Simulation summary

According to DFT-r2SCAN, Ti6GaSn [No. 200] has an energy above the hull (EAH) of 26 meV atom⁻¹, an atomisation energy per atom of 4.59 eV atom⁻¹, a Fermi-level density of states of 0.87 per eV per atom, an unrenormalized Sommerfeld coefficient γ_0 of 16.32 mJ/(mol K²), a volumetric mass density of 5.65 g cm⁻³ and a heat of formation with spin-orbit effects included of -0.319 eV atom⁻¹.
At the DFT-r2SCAN level, UMo6S8 [No. 148] shows an energy above the hull (EAH) of 0.0 meV atom⁻¹, an atomisation energy per atom of 5.21 eV atom⁻¹, a Fermi-level density of states of 0.42 per eV per atom, an unrenormalized Sommerfeld coefficient γ_0 of 14.7 mJ/(mol K²), a volumetric mass density of 6.47 g cm⁻³ and a heat of formation with spin-orbit effects included of -1.006 eV atom⁻¹.
At the DFT-r2SCAN level, SrYNi2In4 [No. 38] shows an energy above the hull (EAH) of 72 meV atom⁻¹, an atomisation energy per atom of 3.55 eV atom⁻¹, a Fermi-level density of states of 0.51 per eV per atom, an unrenormalized Sommerfeld coefficient γ_0 of 9.60 mJ/(mol K²) and a volumetric mass density of 7.16 g cm⁻³.
According to DFT-r2SCAN, Ti2PdC [No. 166] has an energy above the hull (EAH) of 40 meV atom⁻¹, an atomisation energy per atom of 6.04 eV atom⁻¹, a Fermi-level density of states of 0.67 per eV per atom, an unrenormalized Sommerfeld coefficient γ_0 of 6.32 mJ/(mol K²) and a volumetric mass density of 6.78 g cm⁻³.